DFT results

formula	symmetry	method	result
YLuO3	P3m1	DFT-r2SCAN	volume of the unit cell 197.4 Å³; number of atoms in the cell 15; volume per atom 13.16 Å³
Ba5SrTi4O14	Amm2	PET-OMat-S (machine-learned potential)	volume of the unit cell 695.4 Å³; number of formula units Z 2